InSn3I8 (R-3m) by r2SCAN+rVV10 => field gradient's asymmetry (Sn) 0.01
Fe5Ni2Ir (I4/mmm, No. 139) by r²SCAN => field gradient's asymmetry (Ni) 0.96, quadrupole coupling size (Ni) 9.45 MHz, highest NQR line (Ni) 5.41 MHz
Cu3CrS4 (P-43m, No. 215) by r²SCAN => field gradient's asymmetry (S) 0.00, quadrupole coupling size (S) 0.542 MHz, highest NQR line (S) 0.271 MHz
HfAuAl2 (P4/mmm, No. 123) by r²SCAN => field gradient's asymmetry (Hf) 0.00, field gradient Vzz (Al) 2.87 ×10²¹ V/m², field gradient's asymmetry (Al) 0.23